{"compound": "MnAu₅Cu₆ intermetallic", "space_group": "Immm, orthorhombic", "method": "r2SCAN meta-GGA", "cell volume (24 atoms) [Å³]": 344.5}
{"compound": "Ta₃Ag intermetallic", "space_group": "Pm3̄n, cubic", "method": "r2SCAN meta-GGA", "volume of the conventional unit cell (Z = 2) [Å³]": 142.1, "volume per atom [Å³]": 17.76}
{"compound": "HfSn₂S₃Se₃", "space_group": "R3, rhombohedral", "method": "rev-vdW-DF2", "volume of the unit cell (hexagonal axes, Z = 3) [Å³]": 668.6}
{"compound": "GaAl₄P₄As", "space_group": "Cm, monoclinic", "method": "HSE06 hybrid DFT", "volume of the conventional unit cell [Å³]": 418.0, "number of atoms in the cell": 20}
{"compound": "BiOF (bismuth oxyfluoride)", "space_group": "R3, rhombohedral", "method": "r2SCAN meta-GGA", "conventional cell volume (hexagonal axes, Z = 9) [Å³]": 594.8}
{"compound": "NaGaTe2", "space_group": "P4/mmm", "method": "DFT (PBEsol)", "volume of the unit cell (Z = 1) [Å³]": 103.0, "volume per atom [Å³]": 25.76}
{"compound": "tungsten molybdenum oxide (W₂MoO₉)", "space_group": "Cmmm, orthorhombic", "method": "DFT (PBE)", "unit cell volume (Z = 2) [Å³]": 365.6}
{"compound": "FeSi15H14", "space_group": "P1", "method": "r2SCAN meta-GGA", "cell volume (30 atoms) [Å³]": 440.4, "volume per atom [Å³]": 14.68}
{"compound": "Pb₃SeTe₂", "space_group": "P4/nmm, tetragonal", "method": "r2SCAN meta-GGA", "unit cell volume [Å³]": 397.8, "number of atoms in the cell": 12}
{"compound": "Ti4Al3", "space_group": "I4/mmm", "method": "r2SCAN meta-GGA", "conventional cell volume (14 atoms) [Å³]": 230.1}
{"compound": "BaRh₂Sn intermetallic", "space_group": "R3̄m, rhombohedral", "method": "r2SCAN meta-GGA", "unit cell volume (hexagonal axes, 12 atoms) [Å³]": 303.1}
{"compound": "lanthanum rhodium germanide (LaRh₂Ge₂)", "space_group": "I4/mmm, tetragonal", "method": "MACE-MPA-0 (machine-learned potential)", "unit cell volume (Z = 2) [Å³]": 189.9}
{"compound": "In₄N₃P", "space_group": "Pm, monoclinic", "method": "r2SCAN meta-GGA", "unit cell volume (Z = 1) [Å³]": 142.6, "volume per atom [Å³]": 17.83}
{"compound": "TiVRhGa intermetallic", "space_group": "F4̄3m, cubic", "method": "r2SCAN meta-GGA", "unit cell volume (16 atoms) [Å³]": 230.6}
{"compound": "WSSe", "space_group": "P6̄m2, hexagonal", "method": "GFN1-xTB (tight binding)", "unit cell volume (6 atoms) [Å³]": 107.1}
{"compound": "MgRh6Sb4", "space_group": "P-6m2", "method": "r2SCAN meta-GGA", "volume of the conventional unit cell [Å³]": 202.5, "number of atoms in the cell": 11, "volume per atom [Å³]": 18.41}
{"compound": "VS₂ (vanadium disulfide)", "space_group": "P4₂/mnm, tetragonal", "method": "r²SCAN+D3(BJ)", "unit cell volume (6 atoms) [Å³]": 102.4}
{"compound": "Nb₅Fe intermetallic", "space_group": "Cmmm, orthorhombic", "method": "MEAM (force field)", "cell volume (12 atoms) [Å³]": 201.7}
{"compound": "PdPtAgZn", "space_group": "I4/mmm", "method": "r2SCAN meta-GGA", "unit cell volume (16 atoms) [Å³]": 241.1}
{"compound": "SnPBr", "space_group": "P3m1, trigonal", "method": "PBE+D3(BJ)", "conventional cell volume (Z = 1) [Å³]": 78.63}
{"compound": "MgZn₂Se₂Te", "space_group": "P3m1, trigonal", "method": "MS2", "cell volume V (6 atoms) [Å³]": 154.7}
{"compound": "yttrium copper sulfide (Y₂CuS)", "space_group": "Cmcm, orthorhombic", "method": "r2SCAN meta-GGA", "unit cell volume [Å³]": 344.8, "number of formula units Z": 4}
{"compound": "Ti5W3In2", "space_group": "Pmmm", "method": "r2SCAN meta-GGA", "volume of the conventional unit cell [Å³]": 342.0, "number of formula units Z": 2, "volume per atom [Å³]": 17.10}
{"compound": "Rb₂SnPbAsBi", "space_group": "Pm, monoclinic", "method": "PET-OMat-S (machine-learned potential)", "volume of the conventional unit cell [Å³]": 475.7, "number of atoms in the cell": 12}